{"formula": "Mg3Cu2Zn2P4", "sg": "P-3m1", "case": "p-type transport", "xc": "r2SCAN with spin–orbit coupling", "remark": "The undoped crystal's own electrons and holes change the coefficient by 10 μV/K or more up to 10²⁰ per cm³ at 300 K, up to 10²⁰ at 600 K and up to 10²⁰ at 900 K, and the second set's often at heavier doping and lower temperature too. Those values, of which some even have their sign reversed, hang on the overlap, and on giving electrons and holes the same relaxation time. r2SCAN can close a real gap. HSE06 gives these bands a gap of 0.13 eV", "highest power factor over relaxation time (300 K) [×10¹⁰ W/(m K² s)]": 3.7, "highest power factor over relaxation time (600 K) [×10¹⁰ W/(m K² s)]": 12, "highest power factor over relaxation time (900 K) [×10¹⁰ W/(m K² s)]": 22}
{"formula": "Cs2Zr7Ta2C6Bi4", "sg": "R-3", "xc": "r²SCAN", "volume [Å³/atom]": 22}
{"formula": "SnH2F2", "sg": "P21", "xc": "r2SCAN+rVV10", "electrons per atom (filled shells, Sn 5s)": 1.7, "band centre from the valence band top (filled shells, Sn 5s) [eV]": -3.14, "electrons per atom (filled shells, Sn 5p)": 0.9, "band centre from the valence band top (filled shells, Sn 5p) [eV]": -3.10, "electrons per atom (filled shells, H 1s)": 1.0, "band centre from the valence band top (filled shells, H 1s) [eV]": -4.81}
{"formula": "TiCu3Zn9", "sg": "C2/m", "xc": "r²SCAN", "elastic constant (C46) [GPa]": -0.5}
{"formula": "MgSnO2", "sg": "Pmm2", "case": "ultrathin sheet, 1 layer", "xc": "rVV10", "cleavage energy [J/m2]": 0.3}
{"formula": "Ba2UZrO6", "sg": "C2/m", "xc": "r2SCAN+U", "formation energy [eV/atom]": -3.6}
{"formula": "Fe3Co5", "sg": "P4/mmm", "case": "double counting: fixed, kelvin: 600", "xc": "r2SCAN+DMFT at 600 K with a fixed double counting", "magnetic ions' share of the states at the poorer edge of the gap by DMFT, taken as 0 if there is no gap or a wide band sets it [%]": 0.00}
{"formula": "Ca2GeS4", "sg": "P21", "xc": "HSE06", "lattice constant a [Å]": 6.559, "lattice constant b [Å]": 6.762, "lattice constant c [Å]": 7.698}
{"formula": "Y3PdAg2", "sg": "P-3m1", "case": "on the lattice of Y3PdZn2", "xc": "PBEsol", "lowest optical phonon at the zone centre (negative if imaginary) [cm⁻¹]": 46.60}
{"formula": "Pd4PtZn5", "sg": "P4/mmm", "xc": "r²SCAN", "reflectance (450 nm) [%]": 49, "reflectance (550 nm) [%]": 56, "reflectance (633 nm) [%]": 61, "reflectance (650 nm) [%]": 62}
{"formula": "CaAl2Si6O16", "sg": "P1", "case": "(010) surface", "xc": "r²SCAN", "surface energy [J/m2]": 1.0}
{"formula": "LiPb3SiSe4Br3", "sg": "P3m1", "xc": "HSE06", "formation energy [eV/atom]": -0.8}
{"formula": "C12H10Br2Te", "sg": "I41", "xc": "r2SCAN+rVV10", "electron effective mass [m_e]": 2.80}
{"formula": "La2Co2Zn3", "sg": "C2/m", "xc": "r²SCAN", "shear modulus [GPa]": 25.5, "Young's modulus [GPa]": 67.8, "Poisson ratio": 0.33, "density [g/cm³]": 7.33, "hydrostatic bulk modulus [GPa]": 64.9, "universal anisotropy index": 1.2}
{"formula": "Sr2CuAu4Zn3", "sg": "P-4m2", "xc": "r²SCAN", "states at the Fermi level [per eV per atom]": 0.43}
{"formula": "K4ScPu3O8", "sg": "R-3m", "xc": "r²SCAN", "formation energy [eV/atom]": -2.8}
{"formula": "Mo4Mn", "sg": "I4/m", "xc": "r²SCAN", "field gradient Vzz (Mo) [×10²¹ V/m²]": 1.55, "field gradient's asymmetry (Mo)": 0.04, "quadrupole coupling size (Mo) [MHz]": 0.824, "highest NQR line (Mo) [MHz]": 0.247, "field gradient Vzz (Mn) [×10²¹ V/m²]": -0.10, "field gradient's asymmetry (Mn)": 0.00}
{"formula": "CuScSnS4", "sg": "Imma", "xc": "r²SCAN", "remark": "may be too low, without LO-TO splitting", "highest phonon frequency [cm-1]": 388}
{"formula": "RbDyO2", "sg": "R-3m", "case": "missing Rb atom (V(Rb))", "xc": "r2SCAN with HSE06 band edges", "remark": "further charges may be stable", "zero phonon line (electron capture at charge 0) [eV]": 4.23, "relaxation energy (electron capture at charge 0) [eV]": 0.96, "mean phonon energy (electron capture at charge 0) [meV]": 40, "lower bound on the Huang Rhys factor (electron capture at charge 0)": 23.8, "classical barrier to nonradiative capture (electron capture at charge 0) [eV]": 2.77, "emission peak if radiative (electron capture at charge 0) [eV]": 3.27}
{"formula": "RbPN2", "sg": "Fd-3m", "xc": "PET-MAD-S 1.6 (machine-learned potential)", "volume [Å³/atom]": 13}
{"formula": "La2ICl5", "sg": "Pm", "xc": "r2SCAN+rVV10", "volume [Å³/atom]": 28}
{"formula": "Sr2MgPt", "sg": "R3m", "xc": "r2SCAN+rVV10", "elastic constant (C11) [GPa]": 51.7, "elastic constant (C12) [GPa]": 34.2, "elastic constant (C13) [GPa]": 12.2, "elastic constant (C33) [GPa]": 26.6, "elastic constant (C44) [GPa]": 8.1, "elastic constant (C14) [GPa]": 3.0}
{"formula": "MnRu3", "sg": "P63/mmc", "xc": "r²SCAN", "plasma frequency [eV]": 5.21, "rms Fermi velocity [×10⁵ m/s]": 4.41, "resistivity times mean free path [×10⁻¹⁶ Ω m²]": 9.14, "lowest plasma frequency [eV]": 5.09, "highest plasma frequency [eV]": 5.26, "resistivity times mean free path along best axis [×10⁻¹⁶ Ω m²]": 9.06}
{"formula": "WV3Se8", "sg": "Cm", "case": "sheet, 2 layers", "xc": "r2SCAN+D3(BJ)", "cleavage energy [J/m2]": 0.5}